* Ba₃AlN₃ (No. 176): DFT-r2SCAN volume of the conventional unit cell (14 atoms) 324.8 Å³, volume per atom 23.20 Å³
* Cd₃ZnSe₄ (No. 8): r²SCAN+D3(BJ) volume of the conventional unit cell 428.6 Å³, number of formula units Z 2, volume per atom 26.79 Å³